Computed values

SrLaPtAu in Amm2 by r2SCAN -> electronic density of states N(EF) with SO coupling 0.71 per eV per atom
Sc6SbSe3 in P21/m by r2SCAN -> electronic density of states N(EF) with SO coupling 0.61 per eV per atom
Ba2YIn2Bi4 in C2/m by r2SCAN+rVV10 -> electronic density of states N(EF) with SO coupling 0.34 per eV per atom
ZnAu3La2 in Fmmm by r2SCAN -> electronic density of states N(EF) with SO coupling 0.65 per eV per atom
AlAuCa4 in P21/m by r2SCAN -> electronic density of states N(EF) with SO coupling 0.62 per eV per atom
CoMnTiHf in P4mm by r2SCAN -> electronic density of states N(EF) with SO coupling 0.29 per eV per atom, cohesive energy including spin-orbit coupling 4.86 eV atom⁻¹
Bi3Pd4CaSr2 in P-4m2 by r2SCAN+rVV10 -> electronic density of states N(EF) with SO coupling 0.47 per eV per atom
Sr2Au5Ge in I4mm by r2SCAN -> electronic density of states N(EF) with SO coupling 0.29 per eV per atom
Au8Cu2Mg in C2/m by r2SCAN -> electronic density of states N(EF) with SO coupling 0.29 per eV per atom
ReWV6 in P4/mmm by r2SCAN -> electronic density of states N(EF) with SO coupling 1.11 per eV per atom
Hf4BC2 in Cmcm by r2SCAN -> electronic density of states N(EF) with SO coupling 0.42 per eV per atom, cohesive energy including spin-orbit coupling 7.31 eV atom⁻¹
SnTi in Pnma by r2SCAN -> electronic density of states N(EF) with SO coupling 0.31 per eV per atom
Ba2Au3Sn4Bi in P-4m2 by r2SCAN -> electronic density of states N(EF) with SO coupling 0.36 per eV per atom
Pt2Ca3Si4 in C2/m by r2SCAN -> electronic density of states N(EF) with SO coupling 0.26 per eV per atom, cohesive energy including spin-orbit coupling 4.81 eV atom⁻¹
InAu6Zr in C2/m by r2SCAN -> electronic density of states N(EF) with SO coupling 0.23 per eV per atom
Pt6ZrY in P4/mmm by r2SCAN -> electronic density of states N(EF) with SO coupling 0.43 per eV per atom, cohesive energy including spin-orbit coupling 6.14 eV atom⁻¹